First-principles data

Compound & Space group & Theory & Result \\
\hline
GaAgGeSe4 & I-4 & r2SCAN+rVV10 & first moment of the normalized silver partial phonon density of states 80 cm-1; first moment of the normalized gallium partial phonon density of states 171 cm-1; first moment of the normalized germanium partial phonon density of states 201 cm-1; first moment of the normalized selenium partial phonon density of states 150 cm-1 \\
Ca2HfO4 & Pbam & r²SCAN & first moment of the normalized calcium partial phonon density of states 240 cm-1; first moment of the normalized hafnium partial phonon density of states 155 cm-1; first moment of the normalized oxygen partial phonon density of states 414 cm-1 \\
A15 IrCr3 & - & r²SCAN & first moment of the normalized chromium partial phonon density of states 219 cm-1; first moment of the normalized iridium partial phonon density of states 125 cm-1 \\
LiCdPO4 & Pna21 & r²SCAN & first moment of the normalized lithium partial phonon density of states 317 cm-1; first moment of the normalized cadmium partial phonon density of states 129 cm-1; first moment of the normalized phosphorus partial phonon density of states 633 cm-1; first moment of the normalized oxygen partial phonon density of states 494 cm-1 \\